First-principles data

| compound | symmetry | method | result |
|---|---|---|---|
| Mg2Al2Te2S3 | P-3m1 | r2SCAN+rVV10 | volume of the unit cell (9 atoms) 215.9 Å³ |
| tetragonal CuTaTi | P4/nmm | optPBE-vdW | unit cell volume 95.26 Å³; number of atoms in the cell 6 |